Computed values

tetragonal CdHgSe2 [P4/mmm] | mBEEF | volume of the conventional unit cell: 93.96 Å³ | number of formula units Z: 1
orthorhombic CsRbInSb2 [Pnma] | r2SCAN+rVV10 | cell volume V (Z = 8): 1682 Å³ | volume per atom: 42.05 Å³
Cu2O [Pn-3m] | WC | unit cell volume: 76.16 Å³ | number of formula units Z: 2 | volume per atom: 12.69 Å³
SrBi2O4 [C2/m] | PET-OMAD-S+D3(BJ) (machine-learned potential) | volume of the unit cell (28 atoms): 461.8 Å³
hexagonal NbFeGe [P-62m] | r²SCAN | unit cell volume: 131.8 Å³ | number of formula units Z: 3
Hf2PtSe4S2 [Cm] | PET-OMat-S+D3(BJ) (machine-learned potential) | unit cell volume: 400.3 Å³ | number of formula units Z: 2
AlNbO4 [F-43m] | PET-MAD-S 1.6 (machine-learned potential) | unit cell volume: 563.7 Å³ | number of atoms in the cell: 24
rhombohedral Nb3Ir3As4 [R3m] | r²SCAN | unit cell volume (hexagonal axes): 580.2 Å³ | number of formula units Z: 3
2H-elemental silver | r²SCAN | unit cell volume (2 atoms): 34.68 Å³
trigonal Cd3Hg3S2Se4 [P3m1] | Stillinger-Weber (force field) | unit cell volume (Z = 1): 322.7 Å³ | volume per atom: 26.89 Å³
cubic BaSrCaMoO6 [F-43m] | PET-OMAD-S+D3(BJ) (machine-learned potential) | unit-cell volume (Z = 4): 556.1 Å³
tetragonal KBaZrSbO6 [P4/nmm] | r²SCAN | cell volume (20 atoms): 274.6 Å³